DFT results

DFT-LDA run on Ca5Te4Se in C2/m, #12 (remark: doubtful: it includes the strain energy of another functional's geometry) finished: E_form = -1.83 eV/atom
r2SCAN with HSE06 band edges run on Li8Ta2O9 (lithium tantalum oxide) in P-1, #2, tantalum antisite on the lithium site, Wyckoff 2i, x = 0.29, y = 0.63, z = 0.05, growth conditions giving the defect its lowest formation energy (remark: further charges may be stable) finished: formation energy E_f of the defect with charge +4 for a Fermi level at the top of the valence band = -13.29 eV, formation energy E_f of the defect with charge +3 for a Fermi level at the top of the valence band = -9.65 eV, formation energy E_f of the defect with charge +2 for a Fermi level at the top of the valence band = -5.99 eV, formation energy E_f of the defect with charge +1 for a Fermi level at the top of the valence band = -1.39 eV, formation energy E_f of the defect with charge 0 for a Fermi level at the top of the valence band = 3.18 eV, formation energy E_f of the defect with charge -1 for a Fermi level at the top of the valence band = 8.47 eV
HSE06 hybrid DFT run on bixbyite Sc2O3, complex of a silicon-on-scandium substitution and an oxygen monovacancy finished: charge-state transition level (3-/-) referenced to the VBM = 5.22 eV, charge-state transition level (3-/-) under the CBM = 0.48 eV
r2SCAN meta-GGA run on Cu2MnGeS4 in Pmn21, neutral S vacancy (site 3 of 3), 32-atom cell finished: average outward displacement of the defect's nearest neighbors = 0.146 Å, largest atomic shift in the host crystal = 0.577 Å
r2SCAN meta-GGA run on BiSiBO5 in P3_1, #144 finished: bulk modulus = 136 GPa
r2SCAN shifted to the HSE06 gap run on NaPr2OsO6 (sodium praseodymium osmium oxide) in P2_1/c, #14 finished: refractive index n for 589 nm light polarised at 3° to the c axis = 2.17, n(589 nm) nearly ⊥ bc = 2.22, b-axis refractive index at 589 nm = 2.28
r2SCAN meta-GGA run on YCu2P2 (yttrium copper phosphide) in P-3m1, #164, (0001) face finished: WF = 5.28 eV
r2SCAN meta-GGA run on Li2Rh2US6 (lithium rhodium uranium sulfide) in C2/m, #12 finished: magnetic moment per atom = 0.00 μB per atom
r2SCAN+U run on Ag4Ni3Sb2O10 in C2/m, at 300 K finished: lattice thermal conductivity along the a axis = 11 W/mK, lattice thermal conductivity along the b axis = 10 W/mK, LTC along the c-axis = 19 W/mK
r2SCAN+rVV10 run on SnSO4(101) in Pnma, #62, terminated by half a layer of Sn, with 2 O beneath, from the bulk band edges finished: surface EA = 2.21 eV
r2SCAN+SOC run on PbCd2SeTe2 in P3m1, #156, under 2 GPa pressure finished: V/N = 34.7 A^3/atom
r2SCAN meta-GGA run on Mg3PdAl3Sn2 in P-62m finished: reflectance dip wavelength = 540 nm, reflectance at the dip = 61 %
r2SCAN+rVV10 run on B2 KBr finished: mean K Bader volume = 21.2 Å3, mean Br Bader volume = 39.5 Å3
r2SCAN meta-GGA run on Ti3W(PO4)6 in R3, #146, T = 300 K finished: cubic-to-harmonic force ratio in percent at classical thermal displacements = 13
r2SCAN+U shifted to the HSE06 gap run on Ba5Cr3O13 (barium chromium oxide) in P2_1, #4 finished: theoretical offset of the absorption onset above the band gap = 0.02 eV, direct absorption edge (α = 10 μm⁻¹) = 1.71 eV, absorption coefficient at 589 nm from direct transitions = 0.00 per μm, ideal PCE at 0.5 μm absorber thickness (direct transitions only) = 19.4 %
r2SCAN+rVV10 run on Ra2Cu2PuS5 (radium copper plutonium sulfide) in C2/m, #12 finished: electric field gradient Vzz at Ra = -16.1 ×10²¹ V/m², EFG asymmetry parameter η at the Ra site = 0.13, electric field gradient Vzz at Cu = 2.03 ×10²¹ V/m², EFG asymmetry parameter η at the Cu site = 0.42, magnitude of CQ(Cu) = 10.8 MHz, highest-frequency Cu NQR line = 5.56 MHz
r2SCAN with HSE06 band edges run on La2SiO4Se in Pbcm, #57, selenium antisite on the oxygen site, crystallographic site 8e, x/a = 0.45, y/b = 0.23, z/c = 0.62 (remark: further charges may be stable) finished: charge-state transition level (0/+) referenced to the VBM = 0.67 eV, charge-state transition level (0/+) under the CBM = 3.08 eV
HSE06 hybrid DFT run on YCo3O6 (yttrium cobalt oxide) in Cmcm, #63 finished: theoretical band gap Eg = 4.13 eV
DFT (PBEsol) run on Ba2MoO4 in I4/mmm finished: lowest optical-branch frequency at the BZ center (negative for an imaginary mode) = 93.02 cm^-1
r2SCAN meta-GGA run on W2Ru5GaB2 (tungsten ruthenium gallium boride) in P4/mbm, #127 finished: V/N = 12.4 A^3/atom
r2SCAN meta-GGA run on Ta2Ru5ZnB2 (tantalum ruthenium zinc boride) in P4/mbm, #127 finished: electric field gradient Vzz at Ta = 9.36 ×10²¹ V/m², EFG asymmetry parameter η at the Ta site = 0.05, magnitude of CQ(Ta) = 717 MHz, highest-frequency Ta NQR line = 154 MHz, electric field gradient Vzz at Zn = 0.38 ×10²¹ V/m², EFG asymmetry parameter η at the Zn site = 0.00
r2SCAN+U run on SrCoTaO5 in C2/c finished: magnitude of CQ(Co) = 150 MHz, highest-frequency Co NQR line = 31.8 MHz, electric field gradient Vzz at Ta = -10.7 ×10²¹ V/m², EFG asymmetry parameter η at the Ta site = 0.35, magnitude of CQ(Ta) = 824 MHz, highest-frequency Ta NQR line = 174 MHz
r2SCAN meta-GGA run on YNi4Ag in F-43m finished: σ_abs/V for a small spherical nanoparticle in water at λ = 400–700 nm = 20 μm²/μm³, σ_abs/V for a small spherical nanoparticle in water at λ = 700–1350 nm = 4.0 μm²/μm³
r2SCAN meta-GGA run on Sr2Ir2InSi (strontium iridium indium silicide) in P4mm, #99 finished: Fermi-level density of states g(EF) in the presence of SOC = 0.45 per eV per atom